MnPd2F6 in #41 by r²SCAN+U => crystal density 5.66 g/cm³
Gd2AuO3F in #156 by r²SCAN => crystal density 8.62 g/cm³, energy above the lowest-energy combination of other phases 85 meV per atom, cohesive energy (E_coh) 6.04 eV/atom
NbOCl3·H2O in #1 by r²SCAN => crystal density 2.45 g/cm³, energy above the lowest-energy combination of other phases 7 meV per atom, cohesive energy (E_coh) 4.20 eV/atom
neodymium magnesium titanate in #11 by r²SCAN => crystal density 6.33 g/cm³, energy above the lowest-energy combination of other phases 19 meV per atom
ScAuSn in #186 by r²SCAN => crystal density 9.30 g/cm³, energy above the lowest-energy combination of other phases 95 meV per atom, cohesive energy (E_coh) 4.33 eV/atom, D(E_F) 0.15 per eV per atom
Co3Al3Cr2O12 in #146 by r²SCAN+U => crystal density 5.20 g/cm³, energy above the lowest-energy combination of other phases 55 meV per atom
LaZnSn in #187 by r²SCAN => crystal density 6.76 g/cm³, D(E_F) 0.47 per eV per atom
CaLaRu4B4 in #123 by r²SCAN+rVV10 => crystal density 6.66 g/cm³, energy above the lowest-energy combination of other phases 21 meV per atom, cohesive energy (E_coh) 6.29 eV/atom, D(E_F) 0.44 per eV per atom
dhcp gold by GGA-PBEsol => crystal density 19.28 g/cm³, ⟨d_NN⟩ 2.865 Å, cell length a 2.865 Å, cell length c 9.547 Å, mean distance d_avg of the 12 nearest atoms from the Au site 2.884 Å; vs expt.: Au (Fm-3m): density = 19.3 g/cm³ (pure)
Y2HgO2 in #139 by r²SCAN => crystal density 7.37 g/cm³, energy above the lowest-energy combination of other phases 30 meV per atom, cohesive energy (E_coh) 5.61 eV/atom, D(E_F) 0.21 per eV per atom
Ni3Pd3Ge2As in #189 by r²SCAN => crystal density 9.82 g/cm³, cohesive energy (E_coh) 4.48 eV/atom, D(E_F) 0.22 per eV per atom
A15 V3Sn in Pm-3n, no spin by r²SCAN => crystal density 7.50 g/cm³, cohesive energy (E_coh) 4.42 eV/atom, D(E_F) 1.42 per eV per atom
Mn5SiC2 in #63 by r²SCAN => crystal density 6.28 g/cm³, cohesive energy (E_coh) 4.65 eV/atom, D(E_F) 0.393 per eV per atom
BeW2F8 in C2 by r²SCAN+U => crystal density 5.25 g/cm³, energy above the lowest-energy combination of other phases 89 meV per atom
ZrRh4Al8 in I4/mmm by GGA-PBE => crystal density 5.94 g/cm³, cohesive energy (E_coh) 5.12 eV/atom, D(E_F) 0.32 per eV per atom
Cs2I3 in P-3m1 by r²SCAN+rVV10 => crystal density 3.62 g/cm³, energy above the lowest-energy combination of other phases 103 meV per atom, cohesive energy (E_coh) 2.54 eV/atom
HgBr2Cl4 in P2/m by GGA-PBE => crystal density 3.41 g/cm³, energy above the lowest-energy combination of other phases 53 meV per atom, cohesive energy (E_coh) 1.52 eV/atom
BaAuBi in #194 by r²SCAN => crystal density 9.10 g/cm³, cohesive energy (E_coh) 3.51 eV/atom, D(E_F) 0.039 per eV per atom
TlCu2Se2 in #139 by r²SCAN => crystal density 7.64 g/cm³, energy above the lowest-energy combination of other phases -41 meV per atom, cohesive energy (E_coh) 3.30 eV/atom, D(E_F) 0.44 per eV per atom
ordered Rb0.75Na1.25TiO3 in #3 by r²SCAN+rVV10 => crystal density 3.64 g/cm³, cohesive energy (E_coh) 5.26 eV/atom
AuInSiTe4 in I-4 by r²SCAN => crystal density 6.07 g/cm³, energy above the lowest-energy combination of other phases 40 meV per atom, cohesive energy (E_coh) 3.01 eV/atom
ThV2O7 in #166 by r²SCAN+U => crystal density 3.22 g/cm³, energy above the lowest-energy combination of other phases 21 meV per atom; vs expt.: ThV2O7 (β, Pnnm): density = 5.15 g/cm³
potassium hexachlorotantalate(IV) in #14 by r²SCAN+rVV10 => crystal density 3.29 g/cm³, energy above the lowest-energy combination of other phases 1 meV per atom, cohesive energy (E_coh) 3.96 eV/atom; vs expt.: K2TaCl6 (phase not stated): density = 3.017 g/cm³
Sr2MnCd2As2O2 in #139 by r²SCAN => crystal density 6.06 g/cm³, energy above the lowest-energy combination of other phases 53 meV per atom, cohesive energy (E_coh) 3.77 eV/atom